First-principles data

## LaSeF in R-3m, No. 166
PET-MAD-S 1.6 (machine-learned potential) results
remark: without LO-TO splitting
top optical phonon: 364 cm⁻¹

## HgZn3Se2Te2 in Pm, No. 6
PET-OMat-S (machine-learned potential) results
remark: without LO-TO splitting
top optical phonon: 198 cm⁻¹

## Rb3Au3Sb2 in R-3m, No. 166
r2SCAN+rVV10 results
remark: without LO-TO splitting
top optical phonon: 188 cm⁻¹

## MgTaCu2 in Pmmm, No. 47
HSE06 results
remark: without LO-TO splitting
top optical phonon: 254 cm⁻¹

## ScTlSe2 in P6_3/mmc, No. 194
PET-OMAD-S (machine-learned potential) results
remark: without LO-TO splitting
top optical phonon: 283 cm⁻¹

## ZrZnSn in P6_3/mmc, No. 194
PBEsol results
remark: without LO-TO splitting
top optical phonon: 205 cm⁻¹

## ordered Cd0.5Zn0.5S in Pmc2_1, No. 26
r2SCAN results
remark: without LO-TO splitting
top optical phonon: 324 cm⁻¹

## glaserite-type Rb3Lu(PO4)2
r2SCAN results
remark: has imaginary modes; without LO-TO splitting
top optical phonon: 1146 cm⁻¹

## HfSiC2 in P6_3mc, No. 186, at 2.5 GPa
r2SCAN results
remark: without LO-TO splitting
top optical phonon: 873 cm⁻¹

## KTaO3 in Pm-3m, No. 221, uniaxially strained by +2.4% along [001]
PBEsol results
remark: without LO-TO splitting
top optical phonon: 529 cm⁻¹
measured: unstrained KTaO3 (cubic perovskite, Pm-3m): highest zone-centre phonon 838 cm⁻¹ (232 K, infrared reflectance)

## Rb2(H3PO4)(SeO4) in Pc
r2SCAN results
remark: without LO-TO splitting
top optical phonon: 2751 cm⁻¹

## Ba3Lu4O9 in R3
r2SCAN results
remark: without LO-TO splitting
top optical phonon: 685 cm⁻¹

## BaCaFeF7 in P2/c
r2SCAN+U results
remark: without LO-TO splitting
top optical phonon: 590 cm⁻¹

## C2H6MnO6P2 in P-1, No. 2
r2SCAN+rVV10 results
remark: without LO-TO splitting
top optical phonon: 3099 cm⁻¹

## UH4C8O6 in P-1, No. 2
r2SCAN+rVV10 results
remark: without LO-TO splitting
top optical phonon: 3204 cm⁻¹

## CuRhSiS4 in Imma
r2SCAN results
remark: without LO-TO splitting
top optical phonon: 462 cm⁻¹